Simulation summary

SnBi2CaO6 (R3) (+1% [11-20] uniaxial strain) was studied in r²SCAN, where its calculated Eg equals 3.45 eV.
Within BEEF-vdW, MnCr (P4/nmm) (2 + 2 superlattice) is found to have an average volume per atom of 11.2 Å³/atom.
Co2MnNb4Se12 (C2/m) was studied in r²SCAN+rVV10, where its Co 3d orbital occupancy per atom equals 7.8, its EF-referenced center of mass of the occupied Co 3d partial DOS equals -1.93 eV, its Mn 3d orbital occupancy per atom equals 5.4, its EF-referenced center of mass of the occupied Mn 3d partial DOS equals -3.22 eV, its Nb 4d orbital occupancy per atom equals 4.1 and its Se 4p orbital occupancy per atom equals 4.3.
InZnGeAs3 (C222_1) (temperature: 300) was studied in r²SCAN+rVV10, where its phonon thermal conductivity κph in the direction where it is highest, from the Boltzmann equation with r2SCAN at 300 K equals 13.31 W/mK, its direction-averaged phonon thermal conductivity of the isotopically pure crystal at 300 K from the Boltzmann transport equation with r2SCAN equals 12.45 W/mK, its 4ph scattering rate Γ_4ph normalised by the total rate for heat-carrying modes at 300 K (BTE with r2SCAN force constants) equals 10.0 %, its phonon MFP at 50% of cumulative κL at 300 K from the Boltzmann transport equation with r2SCAN equals 229.2 nm, its aa component of the lattice thermal conductivity tensor at 300 K (BTE with r2SCAN force constants) equals 13.17 W/mK and its BTE-calculated b-direction phonon thermal conductivity κph at 300 K in r2SCAN equals 10.47 W/mK.
Within GGA-PBEsol, TaTi2C2N (P-3m1) is found to have an average volume per atom of 10.1 Å³/atom.
Within r²SCAN+rVV10, Np2LiKTe4 (Cmcm) is found to have a tellurium 5s band centre (filled states only, valence band top at zero) of -10.90 eV, a Te 5p orbital occupancy per atom of 4.7 and a tellurium 5p band centre (filled states only, valence band top at zero) of -2.50 eV.
Within r²SCAN, LaPd2SnAs (P4/nmm) is found to have an orbital-resolved DOS at EF for La 5d (eV⁻¹ per La atom) of 0.73, an orbital-resolved DOS at EF for La 4f (eV⁻¹ per La atom) of 0.091, an orbital-resolved DOS at EF for Pd 4d (eV⁻¹ per Pd atom) of 0.34, an orbital-resolved DOS at EF for Sn 5s (eV⁻¹ per Sn atom) of 0.043, an orbital-resolved DOS at EF for Sn 5p (eV⁻¹ per Sn atom) of 0.62 and an orbital-resolved DOS at EF for As 4s (eV⁻¹ per As atom) of 0.072.
Within r²SCAN, AgCdInS3 (Cc) (no spin) is found to have an average volume per atom of 24.9 Å³/atom.
The (100) surface of tetragonal YOCl (P4/nmm) (9.7 Å film) was studied in HSE06@PBE, where its conduction band minimum below the vacuum level equals 1.33 eV.
Ra2OI2 (Ibam) was studied in r²SCAN+rVV10, where its zz component of the I electric-field-gradient tensor in its principal axis system equals 5.78 ×10²¹ V/m², its (Vxx − Vyy)/Vzz at the I site equals 0.54, its unsigned quadrupole coupling constant (QCC) of I equals 96.2 MHz and its highest ν_NQR(I) equals 27.5 MHz.
GaIn6ScN8 (P3m1) was studied in GGA-PBEsol, where its formation enthalpy equals -0.26 eV/atom.
Bi2YLa5Te4 (C2) was studied in GGA-PBEsol, where its bulk elastic modulus equals 59 GPa.
Ag2BaSnSe4(010) [I222] deposited on PbBi2S4(100) [Pnma] was studied in r²SCAN+rVV10, where its W_sep equals 0.33 J m-2, its closest atomic contact across the interface equals 2.52 Å and its interfacial dipole equals 0.15 eV.
Within r²SCAN with spin–orbit coupling, ZnBeTe2 (P-4m2) is found to have a Seebeck tensor component Scc at 900 K without doping of -308 μV K⁻¹.
Within r²SCAN, ZnAg4Ba5 (P4/mmm) is found to have a calculated Eg of 0.00 eV.
Zn3Ir2Zr3 (P-62m) was studied in r²SCAN, where its absorption cross section per unit volume of a small sphere in water from 400 to 700 nm equals 15 μm²/μm³ and its absorption cross section per unit volume of a small sphere in water from 700 to 1350 nm equals 4.5 μm²/μm³.